Ba3 Hf1 O9 Ti2 [P4mm] by MACE-MPA-0 (machine-learned potential) → volume of the unit cell (Z = 1) 206.5 Å³, volume per atom 13.77 Å³
Be1 Ca1 Mg1 N2 [P4/nmm] by r2SCAN+rVV10 → volume of the unit cell 143.6 Å³, number of formula units Z 2, volume per atom 14.36 Å³
Ce1 Pt1 Zn1 [Pnma] by PET-OMat-S (machine-learned potential) → volume of the unit cell (Z = 4) 245.3 Å³
Cu1 Dy1 Ge1 [P63mc] by optB86b-vdW → cell volume V (Z = 2) 111.1 Å³, volume per atom 18.52 Å³
O1 Pt2 [P-3m1] by RPBE → cell volume V (Z = 1) 41.93 Å³, volume per atom 13.98 Å³
ordered Cd0.5Zn0.5S [R3m] by MACE-MPA-0 (machine-learned potential) → unit cell volume (hexagonal axes, 24 atoms) 556.1 Å³, volume per atom 23.17 Å³
I6 K1 Rb2 Y1 [R-3] by PET-OMat-S (machine-learned potential) → cell volume V (hexagonal axes, 30 atoms) 1534 Å³
Nb4 O12 Sr3 [Im-3] by DFT (r2SCAN) → volume of the conventional unit cell 510.7 Å³, number of formula units Z 2